DFT results

Q: What does PBEsol, harmonic give for orthorhombic K₂C₂O₄ (potassium oxalate) (Pbam) (element: K)?
A: The ratio of the lowest phonon gap's upper edge to its lower (1 if there is no gap) by PBEsol is 1.46, the zero-point energy by PBEsol is 91.1 meV per atom, the vibrational entropy at 298 K by PBEsol is 189.6 J/(mol K), the harmonic heat capacity at 298 K by PBEsol is 136.8 J/(mol K), the mean frequency of K's vibrations by PBEsol is 121 cm⁻¹ and the root-mean-square displacement of K along one axis at 298 K by PBEsol is 0.143 Å.

Q: What does PBEsol, harmonic give for orthorhombic Pt₃Rb₂Se₄ (Fmmm) (element: Rb)?
A: The ratio of the lowest phonon gap's upper edge to its lower (1 if there is no gap) by PBEsol is 1.29, the zero-point energy by PBEsol is 22.6 meV per atom, the vibrational entropy at 298 K by PBEsol is 400.5 J/(mol K), the mean frequency of Rb's vibrations by PBEsol is 56 cm⁻¹ and the mean force constant of Rb by PBEsol is 17 N/m.